First-principles data

CGe₃SnTa₃ [No. 8] | DFT (PBE) | unit cell volume 262.7 Å³ | number of formula units Z 2 | volume per atom 16.42 Å³
Ag₇Cd [No. 65] | PET-OMat-S (machine-learned potential) | unit cell volume 290.9 Å³ | number of formula units Z 2
InRh₇ [No. 225] | WC | unit cell volume (Z = 4) 458.2 Å³ | volume per atom 14.32 Å³
AlN₂SiTi₄ [No. 187] | PET-MAD-S 1.6 (machine-learned potential) | unit cell volume 102.2 Å³ | number of atoms in the cell 8
CuLaSi [No. 194] | r2SCAN meta-GGA | unit cell volume 129.1 Å³ | number of atoms in the cell 6 | volume per atom 21.51 Å³
K8MnGa4Al3O16(OH)4 [P1] | r2SCAN meta-GGA | unit cell volume 563.6 Å³ | number of formula units Z 1 | volume per atom 14.09 Å³
NaLi5S3 [Imm2] | PET-OMat-S (machine-learned potential) | unit cell volume 305.0 Å³ | number of atoms in the cell 18
LaYNi4Ga2 [P-6m2] | DFT (PBEsol) | unit cell volume 134.0 Å³ | number of formula units Z 1
ordered Hg₀.₅Zn₀.₅S₀.₇₅Se₀.₂₅ [No. 156] | DFT (PBEsol) | unit cell volume 184.6 Å³ | number of atoms in the cell 8
Br₅ClHgInTl [No. 1] | DFT-LDA (remark: doubtful: it relaxed to a cell whose proportions differ from the given one's by over 8%) | unit cell volume 272.3 Å³ | number of formula units Z 1
GeSn₃ [No. 122] | DFT (PBEsol) | unit cell volume 396.7 Å³ | number of formula units Z 4
F₄MgSr [No. 63] | r2SCAN meta-GGA | unit cell volume (Z = 4) 324.0 Å³
BGaTi [No. 187] | HSE06 hybrid DFT | unit cell volume (3 atoms) 36.22 Å³ | volume per atom 12.07 Å³
Sc3YO6 [P3m1] | PET-OMat-S (machine-learned potential) | unit cell volume 119.1 Å³ | number of formula units Z 1
Bi₄Ir₄S₃Te [No. 146] | PET-OMAD-S (machine-learned potential) | unit cell volume (hexagonal axes) 731.2 Å³ | number of formula units Z 3
C₂HfNb [No. 187] | PET-OMat-S (machine-learned potential) | unit cell volume (4 atoms) 49.80 Å³
AlCuNiPt [No. 47] | AM05 | unit cell volume (4 atoms) 49.67 Å³
MnC2O5 [Fdd2] | DFT (PBE) | unit cell volume 1134 Å³ | number of formula units Z 8
C₂CoNaO₆ [No. 148] | r²SCAN+U | unit cell volume (hexagonal axes, Z = 3) 290.7 Å³
GeIn [No. 216] | rSCAN | unit cell volume (Z = 4) 231.0 Å³ | volume per atom 28.87 Å³
AlCu₂InO₅ [No. 194] | r2SCAN meta-GGA | unit cell volume (Z = 2) 202.0 Å³
La2O2(SO4) [C2/c] | r²SCAN+rVV10 | unit cell volume 489.2 Å³ | number of formula units Z 4
Ag₂Ta [No. 63] | EAM (force field) | unit cell volume 212.6 Å³ | number of formula units Z 4
3R-NbS2 [R3m] | optPBE-vdW | unit cell volume (hexagonal axes) 182.4 Å³ | number of atoms in the cell 9 | volume per atom 20.27 Å³
BeNbRu [No. 51] | r2SCAN meta-GGA | unit cell volume 233.8 Å³ | number of formula units Z 6 | volume per atom 12.99 Å³
ordered Mg₀.₅Hg₀.₂₅Cd₀.₂₅Se [No. 157] | DFT (PBEsol) | unit cell volume 657.3 Å³ | number of atoms in the cell 24 | volume per atom 27.39 Å³
CdRbSb [No. 198] | r2SCAN meta-GGA | unit cell volume (12 atoms) 458.8 Å³
BaRuOsO6 [P312] | r2SCAN meta-GGA | unit cell volume 135.7 Å³ | number of formula units Z 1
chalcopyrite AgGaS₂ | HSE06 hybrid DFT | unit cell volume (Z = 4) 348.3 Å³
AgCuGa₃Ni₃ [No. 25] | DFT (PBEsol) | unit cell volume (Z = 1) 102.7 Å³
Cu₂O₅Zn₃ [No. 160] | r2SCAN meta-GGA | unit cell volume (hexagonal axes, Z = 3) 346.7 Å³
Sc₂Se₃ [No. 166] | rev-vdW-DF2 | unit cell volume (hexagonal axes) 359.5 Å³ | number of atoms in the cell 15